LaGaAl (space group C2/m, No. 12) | r2SCAN | absorptive part of the interband relative permittivity at 3 eV: 17 | absorptive part of the interband relative permittivity at 5 eV: 8.0
YZr₅N₄ (space group C2/m, No. 12) | r2SCAN | absorptive part of the interband relative permittivity at 0.5 eV: 35 | absorptive part of the interband relative permittivity at 0.75 eV: 27 | absorptive part of the interband relative permittivity at 1 eV: 26 | absorptive part of the interband relative permittivity at 1.25 eV: 23 | absorptive part of the interband relative permittivity at 1.5 eV: 22 | absorptive part of the interband relative permittivity at 2 eV: 18
MgMnRhCu (space group I-4m2) | r2SCAN | absorptive part of the interband relative permittivity at 3 eV: 12 | absorptive part of the interband relative permittivity at 5 eV: 6.9
CaRhGa₂ (space group Cmcm, No. 63) | r2SCAN | absorptive part of the interband relative permittivity at 3 eV: 9.2 | absorptive part of the interband relative permittivity at 5 eV: 5.0
Ca2Ag3Au4 (space group Fmmm) | r2SCAN | absorptive part of the interband relative permittivity at 3 eV: 4.9 | absorptive part of the interband relative permittivity at 5 eV: 4.4
Dy2Mo3Si4 (space group P21/c) | r2SCAN | absorptive part of the interband relative permittivity at 0.5 eV: 70 | absorptive part of the interband relative permittivity at 0.75 eV: 36 | absorptive part of the interband relative permittivity at 1 eV: 31 | absorptive part of the interband relative permittivity at 1.25 eV: 28 | absorptive part of the interband relative permittivity at 1.5 eV: 22 | absorptive part of the interband relative permittivity at 2 eV: 19
Ca₅Al₅Sn (space group P6̄m2, No. 187) | r2SCAN | absorptive part of the interband relative permittivity at 3 eV: 12 | absorptive part of the interband relative permittivity at 5 eV: 5.3
CrRh₂Au (space group P4/mmm, No. 123) | r2SCAN | absorptive part of the interband relative permittivity at 3 eV: 17 | absorptive part of the interband relative permittivity at 5 eV: 5.3
SrFeC (space group P4/nmm, No. 129) | r2SCAN+rVV10 | absorptive part of the interband relative permittivity at 3 eV: 5.3 | absorptive part of the interband relative permittivity at 5 eV: 5.4
CoNi (space group C2/m, No. 12) | r2SCAN | absorptive part of the interband relative permittivity at 3 eV: 15 | absorptive part of the interband relative permittivity at 5 eV: 3.9
La2Ni3AgGa4 (space group P-4m2) | r2SCAN | absorptive part of the interband relative permittivity at 0.5 eV: 95 | absorptive part of the interband relative permittivity at 0.75 eV: 53 | absorptive part of the interband relative permittivity at 1 eV: 31 | absorptive part of the interband relative permittivity at 1.25 eV: 21 | absorptive part of the interband relative permittivity at 1.5 eV: 18 | absorptive part of the interband relative permittivity at 2 eV: 14
CuIn₂SbO₆ (space group R3, No. 146) | r2SCAN | absorptive part of the interband relative permittivity at 3 eV: 0.46 | absorptive part of the interband relative permittivity at 5 eV: 1.9
Sn₂BiSb (space group R3̄m, No. 166) | r2SCAN+rVV10 | absorptive part of the interband relative permittivity at 0.5 eV: 17 | absorptive part of the interband relative permittivity at 0.75 eV: 58 | absorptive part of the interband relative permittivity at 1 eV: 106 | absorptive part of the interband relative permittivity at 1.25 eV: 59 | absorptive part of the interband relative permittivity at 1.5 eV: 39 | absorptive part of the interband relative permittivity at 2 eV: 15
BaFeGa₃ (space group Pm3̄m, No. 221) | r2SCAN | absorptive part of the interband relative permittivity at 3 eV: 17 | absorptive part of the interband relative permittivity at 5 eV: 4.9
Zr₄Cu (space group I4/m, No. 87) | r2SCAN | absorptive part of the interband relative permittivity at 3 eV: 16 | absorptive part of the interband relative permittivity at 5 eV: 8.5
Ti₃Mn₂Au (space group P4/mmm, No. 123) | r2SCAN | absorptive part of the interband relative permittivity at 0.5 eV: 78 | absorptive part of the interband relative permittivity at 0.75 eV: 67 | absorptive part of the interband relative permittivity at 1 eV: 34 | absorptive part of the interband relative permittivity at 1.25 eV: 22 | absorptive part of the interband relative permittivity at 1.5 eV: 21 | absorptive part of the interband relative permittivity at 2 eV: 14
Ba₂PtAu₃Ga₄ (space group P4̄m2, No. 115) | r2SCAN | absorptive part of the interband relative permittivity at 0.5 eV: 60 | absorptive part of the interband relative permittivity at 0.75 eV: 59 | absorptive part of the interband relative permittivity at 1 eV: 39 | absorptive part of the interband relative permittivity at 1.25 eV: 31 | absorptive part of the interband relative permittivity at 1.5 eV: 25 | absorptive part of the interband relative permittivity at 2 eV: 18
Pt2HfIn (space group P63/mmc) | r2SCAN | absorptive part of the interband relative permittivity at 0.5 eV: 22 | absorptive part of the interband relative permittivity at 0.75 eV: 11 | absorptive part of the interband relative permittivity at 1 eV: 12 | absorptive part of the interband relative permittivity at 1.25 eV: 23 | absorptive part of the interband relative permittivity at 1.5 eV: 16 | absorptive part of the interband relative permittivity at 2 eV: 8.7
ZrTaCr (space group Imma, No. 74) | r2SCAN | absorptive part of the interband relative permittivity at 0.5 eV: 66 | absorptive part of the interband relative permittivity at 0.75 eV: 42 | absorptive part of the interband relative permittivity at 1 eV: 36 | absorptive part of the interband relative permittivity at 1.25 eV: 35 | absorptive part of the interband relative permittivity at 1.5 eV: 40 | absorptive part of the interband relative permittivity at 2 eV: 30
Pd₃PtGa (space group Pnma, No. 62) | r2SCAN | absorptive part of the interband relative permittivity at 3 eV: 11 | absorptive part of the interband relative permittivity at 5 eV: 6.1
Mg₆PdAu₂ (space group P3̄m1, No. 164) | r2SCAN | absorptive part of the interband relative permittivity at 0.5 eV: 85 | absorptive part of the interband relative permittivity at 0.75 eV: 37 | absorptive part of the interband relative permittivity at 1 eV: 18 | absorptive part of the interband relative permittivity at 1.25 eV: 19 | absorptive part of the interband relative permittivity at 1.5 eV: 19 | absorptive part of the interband relative permittivity at 2 eV: 20
Ca4Ni3Ga (space group Pmm2) | r2SCAN | absorptive part of the interband relative permittivity at 3 eV: 7.8 | absorptive part of the interband relative permittivity at 5 eV: 2.7
Ca₃Sc₂HfAs₆ (space group C2/m, No. 12) | r2SCAN | absorptive part of the interband relative permittivity at 0.5 eV: 9.4 | absorptive part of the interband relative permittivity at 0.75 eV: 20 | absorptive part of the interband relative permittivity at 1 eV: 14 | absorptive part of the interband relative permittivity at 1.25 eV: 6.9 | absorptive part of the interband relative permittivity at 1.5 eV: 11 | absorptive part of the interband relative permittivity at 2 eV: 9.6
Zr₅Al (space group P6̄2m, No. 189) | r2SCAN | absorptive part of the interband relative permittivity at 0.5 eV: 66 | absorptive part of the interband relative permittivity at 0.75 eV: 65 | absorptive part of the interband relative permittivity at 1 eV: 58 | absorptive part of the interband relative permittivity at 1.25 eV: 45 | absorptive part of the interband relative permittivity at 1.5 eV: 34 | absorptive part of the interband relative permittivity at 2 eV: 27